First-principles data

At the DFT-r2SCAN level, Co2CaSi2 [I4/mmm, tetragonal] shows an electron phonon coupling lambda of 0.18, a three lowest branches share of lambda of 36 %, a superconducting temperature of 0.00 K, a superconducting temperature anisotropic of 0.00 K, a Sommerfeld coefficient with phonon enhancement of 4.3 mJ/(K² mol of formula units) and a states of both spins at Fermi level of 0.31 per eV per atom.
At the PBEsol with spin–orbit coupling level, CaCu5-type Pt5Sr shows an electron phonon coupling lambda of 0.30, a three lowest branches share of lambda of 36 %, a superconducting temperature of 0.00 K, a superconducting temperature anisotropic of 0.00 K, a Sommerfeld coefficient with phonon enhancement of 9.2 mJ/(K² mol of formula units) and a states of both spins at Fermi level of 0.50 per eV per atom.
At the DFT-r2SCAN level, Pd4Y2P3 [I-4m2, tetragonal] shows an electron phonon coupling lambda of 0.54, a three lowest branches share of lambda of 48 %, a superconducting temperature of 0.95 K, a superconducting temperature anisotropic of 1.3 K, a superconducting temperature by McMillan's formula of 1.2 K and a superconducting temperature by Allen and Dynes formula of 1.2 K.
At the DFT-r2SCAN level, Ni7Ca3B2 [R-3m, rhombohedral] shows an electron phonon coupling lambda of 0.12, a three lowest branches share of lambda of 16 %, a superconducting temperature of 0.00 K, a superconducting temperature anisotropic of 0.00 K, a Sommerfeld coefficient with phonon enhancement of 6.7 mJ/(K² mol of formula units) and a states of both spins at Fermi level of 0.21 per eV per atom.